formula, symmetry, case, functional, remark, result
cubic AuSnSb, F-43m, -, LDA, doubtful, DOS within ~0.2 eV of EF 0.338 states/eV per atom
tetragonal Ta3B2, P4/mbm, -, PBEsol, -, DOS within ~0.2 eV of EF 0.259 states/eV per atom; GH 199.0 GPa; Young's modulus (Voigt–Reuss–Hill average) 481.4 GPa; C11 565.0 GPa; C12 120.6 GPa; C13 155.9 GPa
hexagonal LuIrAl, P-62m, "-3.6% biaxial strain in the (0001) plane, other dimensions held", r²SCAN, -, DOS within ~0.2 eV of EF 0.614 states/eV per atom; E_strain 45.19 meV atom⁻¹; ⟨σ∥⟩ (tension positive) -11.92 GPa
Ba2AuSb, Amm2, -, WC, -, DOS within ~0.2 eV of EF 0.342 states/eV per atom; average Fermi velocity 2.344 10⁵ m/s
rhombohedral Ti4Pt, R-3m, on the lattice of V4Pt, LDA, -, DOS within ~0.2 eV of EF 1.179 states/eV per atom
orthorhombic NbWMo4, Cmm2, -, HISS, -, DOS within ~0.2 eV of EF 0.366 states/eV per atom
monoclinic CuInAg, P2_1/m, -, HSEsol, -, DOS within ~0.2 eV of EF 0.215 states/eV per atom
SnAl2C, R-3m, -, r²SCAN, -, DOS within ~0.2 eV of EF 0.238 states/eV per atom; average Fermi velocity 10.42 10⁵ m/s
trigonal Co2AlSn2, P-3m1, "+2% biaxial strain in the (10-10) plane, other dimensions held", PBEsol, -, DOS within ~0.2 eV of EF 0.382 states/eV per atom; E_strain 12.05 meV atom⁻¹; ⟨σ∥⟩ (tension positive) 5.829 GPa
orthorhombic BaSrPt2Ge6, Amm2, -1% uniaxial strain along [001], r²SCAN, -, DOS within ~0.2 eV of EF 0.319 states/eV per atom
BaAgCuSb2, -, "(100)-oriented film, about 7 Å thick (on the ordered crystal's own axes)", r²SCAN, -, DOS within ~0.2 eV of EF 0.381 states/eV per atom
hexagonal MgAuAs, P6_3mc, -, PBEsol, -, DOS within ~0.2 eV of EF 0.199 states/eV per atom; C11 107.6 GPa; C12 112.4 GPa; C13 54.64 GPa; C33 111.0 GPa; C44 24.35 GPa